crystal, space group, theory, elastic stiffness constant C15 [GPa]
Ni2CrTi3(PO4)6, "R3, No. 146", r²SCAN+U, 0.5